First-principles data

SrCaLa₄In₂N₂ (space group #139) by HSE06 -> volume of the unit cell 537.8 Å³, number of formula units Z 2
C₅H₁₃Cl₃N₂Zn (space group #4) by HSE06+D3 -> volume of the unit cell 520.5 Å³, number of atoms in the cell 48, volume per atom 10.84 Å³
KBaCoF₆ (space group #216) by r2SCAN+U -> volume of the unit cell (36 atoms) 515.5 Å³
Rb3SrIO6 (space group R3) by r2SCAN -> volume of the unit cell (hexagonal axes, 33 atoms) 631.6 Å³, volume per atom 19.14 Å³